We ran PBEsol on KInAu₂I₄ [I222, #23] and found that its cell volume V is 576.1 Å³ and its number of formula units Z is 2.
We ran SevenNet-l3i5+D3(BJ) (machine-learned potential) on CO2 [P42/mnm] and found that its cell volume V is 86.04 Å³, its number of formula units Z is 2 and its volume per atom is 14.34 Å³.
We ran r2SCAN on In2Hf3N4 [P-3m1] and found that its cell volume V is 149.8 Å³ and its number of atoms in the cell is 9.
When BP [P6₃/mmc, #194] is calculated with PET-OMat-S (machine-learned potential), the cell volume V is 41.50 Å³ and the number of atoms in the cell is 4.
When Cu₂MoO₃ [C2/m, #12] is calculated with r2SCAN, the cell volume V (24 atoms) is 278.2 Å³.
When Mg₅RhCu [P4/mmm, #123] is calculated with TM, the cell volume V is 130.0 Å³, the number of atoms in the cell is 7 and the volume per atom is 18.57 Å³.
When Zr₂WPdSi₄ [Pm, #6] is calculated with PBEsol, the cell volume V (8 atoms) is 125.4 Å³.
We ran PET-OMAD-S (machine-learned potential) on Zr₄RhAg [Cmmm, #65] and found that its cell volume V (12 atoms) is 234.1 Å³ and its volume per atom is 19.50 Å³.